{"compound": "Sr2Ir4Ga3Sn", "space_group": "P-4m2", "system": "Mössbauer hyperfine parameters of 193Ir", "method": "r2SCAN", "⟨δ⟩ relative to Ir metal [mm/s]": 0.34}